Compound & Space group & System & Functional & Result \\
\hline
La$_{6}$FeCu$_{2}$ & P2$_{1}$/c & 57Fe Mössbauer spectrum & r2SCAN meta-GGA & Fe isomer shift relative to α-Fe -0.70 mm/s; Fe quadrupole splitting -0.75 mm/s; iron electric field gradient (V$_{zz}$) -4.46 ×10²¹ V/m²; η$_{Q}$(Fe) 0.24 \\
GdFeCoSi2 & I-4m2 & 57Fe Mössbauer spectrum & r2SCAN meta-GGA & Fe isomer shift relative to α-Fe 0.10 mm/s; Fe quadrupole splitting 0.01 mm/s; iron electric field gradient (V$_{zz}$) 0.085 ×10²¹ V/m²; η$_{Q}$(Fe) 0.00; m$_{spin}$(Fe, atomic sphere) 0.98 μB \\
C$_{12}$H$_{8}$FeN$_{10}$ & C2/m & 57Fe Mössbauer spectrum & r2SCAN+rVV10 & Fe isomer shift relative to α-Fe 0.32 mm/s; Fe quadrupole splitting -0.35 mm/s; iron electric field gradient (V$_{zz}$) -2.03 ×10²¹ V/m²; η$_{Q}$(Fe) 0.56 \\